C5H9ON (P21/c)
functional: r2SCAN+rVV10
volume of the unit cell: 485.1 Å³
number of atoms in the cell: 64

Ca<sub>3</sub>GeTe<sub>4</sub> (R3m, No. 160)
functional: r2SCAN+rVV10
cell volume V (hexagonal axes, 24 atoms): 755.8 Å³
volume per atom: 31.49 Å³

NaPb2ReO6 (Fm-3m)
functional: WC
volume of the conventional unit cell (Z = 4): 532.2 Å³
volume per atom: 13.31 Å³

P<sub>3</sub>Ru (P-1, No. 2)
functional: r²SCAN
unit cell volume: 245.6 Å³
number of atoms in the cell: 16
volume per atom: 15.35 Å³

ordered In<sub>0.75</sub>Ga<sub>0.25</sub>P (R3m, No. 160)
functional: GFN1-xTB (tight binding)
unit cell volume (hexagonal axes, 24 atoms): 607.7 Å³
volume per atom: 25.32 Å³

Y2O2Te (I4/mmm)
functional: r²SCAN
conventional cell volume: 192.1 Å³
number of formula units Z: 2

AgAlSc<sub>2</sub> (P4/mmm, No. 123)
functional: PBEsol
unit cell volume: 76.83 Å³
number of formula units Z: 1

HfSSe<sub>7</sub>Zr<sub>3</sub> (P3m1, No. 156)
functional: PBE+D3(BJ)
cell volume V: 288.0 Å³
number of formula units Z: 1

Hf<sub>3</sub>Zn<sub>2</sub>Zr<sub>5</sub> (Amm2, No. 38)
functional: PBEsol
volume of the conventional unit cell: 407.1 Å³
number of formula units Z: 2

Ir<sub>8</sub>Mn<sub>7</sub>Rh<sub>2</sub>V<sub>2</sub> (Immm, No. 71)
functional: r²SCAN
unit cell volume (38 atoms): 516.0 Å³

NiO<sub>3</sub>Sr (P6<sub>3</sub>cm, No. 185)
functional: r2SCAN+U
cell volume V (30 atoms): 361.2 Å³

In2AlGaTe4 (indium aluminum gallium telluride) (C2)
functional: r²SCAN
unit cell volume (16 atoms): 568.8 Å³

MnTi<sub>2</sub>V<sub>3</sub> (R-3m, No. 166)
functional: HSE06
cell volume V (hexagonal axes, Z = 3): 250.7 Å³

GeBiSbTe4 (I-4m2)
functional: LDA
unit-cell volume (Z = 2): 437.1 Å³
volume per atom: 31.22 Å³

Hf<sub>2</sub>Se<sub>4</sub>Te<sub>2</sub>V (Cm, No. 8)
functional: rev-vdW-DF2
cell volume (Z = 2): 450.4 Å³

In5As11O24 (C2)
functional: r2SCAN+rVV10
conventional cell volume: 1111 Å³
number of atoms in the cell: 80

Bi<sub>7</sub>Te<sub>9</sub>Y<sub>8</sub> (Cmm2, No. 35)
functional: r2SCAN+rVV10
unit cell volume: 1413 Å³
number of formula units Z: 2

MoTaW<sub>2</sub> (P4/mmm, No. 123)
functional: vdW-DF-cx
unit-cell volume: 64.54 Å³
number of formula units Z: 1
volume per atom: 16.14 Å³

Li<sub>6</sub>O<sub>6</sub>U (R-3m, No. 166)
functional: r²SCAN
unit cell volume (hexagonal axes): 445.8 Å³
number of formula units Z: 3

InGa3S2Te4 (P1)
functional: PET-OMat-S (machine-learned potential)
volume of the conventional unit cell: 315.7 Å³
number of formula units Z: 1

NaO<sub>6</sub>ScTi<sub>2</sub> (R3, No. 146)
functional: HSE06
volume of the unit cell (hexagonal axes, 30 atoms): 326.1 Å³

BaBiO<sub>3</sub> (Pm-3m, No. 221)
functional: r²SCAN
unit cell volume (5 atoms): 83.40 Å³
volume per atom: 16.68 Å³

BaCaW2O8 (barium calcium tungsten oxide) (I-4)
functional: PET-MAD-S 1.6 (machine-learned potential)
cell volume V (24 atoms): 357.7 Å³

D022 VPt3 (I4/mmm)
functional: r²SCAN
unit cell volume (8 atoms): 117.8 Å³